First-principles data

Mg5TiZn6 (Cmmm) / r2SCAN / electric field gradient V_zz at Ti 1.64 ×10²¹ V/m² / quadrupole asymmetry parameter for titanium 0.78 / modulus of the titanium nuclear quadrupole coupling e²Qq/h 9.79 MHz / maximum titanium nuclear quadrupole resonance (NQR) frequency 1.96 MHz